Computed values

glassy As24Ge37Sb8Te31 by r²SCAN+rVV10 (remark: a learned potential made the glass) -> density ρ 5.387 g/cm3, elastic modulus (E) 33.194 GPa, average coordination number 3.120, average distance between bonded atoms 2.620 Å, energy of formation 0.086 eV/atom
Ga7BAs4Sb4 (Amm2) by GAM -> E_form -0.10 eV/atom
C10H14N2O4Se (P21) by r²SCAN+rVV10 -> hole effective mass along the b axis 11 m_0, hole effective mass at 10° from the normal to the bc plane 40 m_0
glassy Si–B–N–H (15 at.% Si, 17 at.% B, 38 at.% N and 30 at.% H, 2.367 g/cm3) by r²SCAN+rVV10 (remark: a learned potential made the glass) -> Cahill–Pohl κ_min at room temperature 1.7 W/(m·K), Cahill-Pohl minimum thermal conductivity at high temperature 2.6 W/(m·K), longitudinal acoustic velocity 8.97 km/s, transverse sound velocity 5.01 km/s
Cd4GeSiO8 (P2/m), +1.6% biaxial strain in the (010) plane by DFT-PBEsol -> volume per atom 11.4 Å^3/atom
LiHfIrSn (F-43m) by DFT-r2SCAN -> C44 109.8 GPa, polycrystalline Poisson's ratio ν (Hill average) 0.277, longitudinal sound velocity vl (polycrystalline) 4.616 km/s, transverse elastic wave velocity in the polycrystal 2.562 km/s, Debye characteristic temperature from elastic data 333.1 K
SrV(PO4)2 (P-1) by r²SCAN+U -> computed lowest direct bandgap 1.62 eV
Sc3NiAl3Ge2 (P-62m) by DFT-r2SCAN -> plasma energy 3.19 eV, Fermi-surface rms average of vF 3.94 ×10⁵ m/s, ρ0 × λ 20.5 ×10⁻¹⁶ Ω m², ωp,min 2.66 eV, maximum Drude plasma frequency 3.42 eV, resistivity scaling figure of merit ρλ for the best axis 17.5 ×10⁻¹⁶ Ω m²
PrNdPm2N4 (P2/m) by DFT-r2SCAN -> E(VB) − E(VB−1) 0.00 eV
Cr3SBr4Cl3 (P3m1) by r²SCAN+U+rVV10 -> electron mass m* in the basal (ab) plane 1.3 m_0, electron effective mass along [001] 5.3 m_0
Sr2AgCu3Sb4 (P-4m2), neutral Cu-on-Sb antisite (site 3 of 3), 40-atom cell, from the pure elements by DFT-PBEsol -> formation energy E_f 1.86 eV
BaCoSn (P4/nmm) by r²SCAN+rVV10 -> mean Bader basin volume V_Bader of Ba 31.4 Å^3, mean Bader basin volume V_Bader of Co 17.6 Å^3, mean Bader basin volume V_Bader of Sn 35.1 Å^3
BaCu6As2 (P4/mmm) by optB86b-vdW -> magnetization M 0.00 μB per atom
brannerite-type zinc metavanadate, Ni_Zn by r²SCAN with HSE06 band edges -> unpaired electron count at charge +2 0.00, unpaired electron count at charge +1 1, unpaired electron count at charge 0 2, unpaired electron count at charge -1 1
Y3RuIn2 (Cmmm), 99Ru Mössbauer effect by DFT-r2SCAN -> Ru isomer shift δ (vs. Ru metal) -0.14 mm/s, signed quadrupole coupling constant (QCC) of Ru -0.08 mm/s, Vzz(Ru) -1.05 ×10²¹ V/m², ruthenium electric field gradient (EFG) asymmetry parameter 0.53
C12H16Cu3N16O2 (C2/m) by r²SCAN+rVV10 -> shear modulus G 13.2 GPa, elastic modulus (E) 35.1 GPa, Poisson's coefficient ν 0.34, density ρ 2.18 g/cm3, bulk modulus 29.8 GPa, universal anisotropy index A^U 4.7
glassy As34Te66 by r²SCAN+rVV10 (remark: a learned potential made the glass) -> isochoric specific heat capacity from harmonic phonons at 500 K 0.225 kJ/(kg K), isochoric specific heat capacity from harmonic phonons at 600 K 0.226 kJ/(kg K)
alpha-Sr2GeN2, (100) surface, Ge termination above N by DFT-r2SCAN -> surface energy per unit area 0.93 J m-2
SbOF (antimony(III) oxyfluoride) (P21/m) by r²SCAN+rVV10 -> E(VB) − E(VB−1) 1.45 eV
Cs2MgMnBr6 (R-3m) by r²SCAN+U+rVV10 -> E_form -1.76 eV/atom
CsFeInH6 (P312) by DFT-r2SCAN -> Fe–H nearest-neighbor distance 1.57 Å, In–H nearest-neighbor distance 2.07 Å, Cs–H nearest-neighbor distance 2.81 Å
CaLaRu2Ge2 (P4mm) by DFT-r2SCAN -> La quadrupolar coupling magnitude 20.8 MHz, highest ν_NQR(La) 4.46 MHz, Vzz(Ru) 5.39 ×10²¹ V/m², ruthenium electric field gradient (EFG) asymmetry parameter 0.50, Ru quadrupolar coupling magnitude 59.9 MHz, highest ν_NQR(Ru) 17.2 MHz
RhBi2 (P-1), electrons by HSE06 with spin–orbit coupling -> Seebeck coefficient (1e+18 cm⁻³ doping, 900 K) 7 μV K⁻¹, Seebeck coefficient (1e+19 cm⁻³ doping, 900 K) 7 μV K⁻¹, Seebeck coefficient (1e+20 cm⁻³ doping, 900 K) 2 μV K⁻¹, Seebeck coefficient (1e+21 cm⁻³ doping, 900 K) -33 μV K⁻¹
Cu2CdGeTe2Se2 (Fmm2), (113) surface by r²SCAN+rVV10 -> surface energy per unit area 0.52 J m-2